Computed values

crystal, space group, functional, result, observed
ZnTe, "P-3m1, No. 164", HSE06+D3(BJ), calculated Eg (direct) 1.743 eV, ZnTe (F-43m): band gap = 2.3 eV (bulk)
SrNi2Cu3, "Cmcm, No. 63", r²SCAN, unscreened Drude plasma frequency ħω_p 3.16 eV; lowest of the three principal unscreened plasma energies 2.33 eV; lowest bulk plasmon energy 7.91 eV; plasmonic quality factor −ε1/ε2 at 633 nm 0.19; solar absorptivity of the opaque material 41 %; luminous transmittance T_lum for a 10 nm thin film 28 %, -